When Ni2Ga [P63/mmc] (no spin) is calculated with DFT-r2SCAN, the ΔHf is -0.3 eV per atom.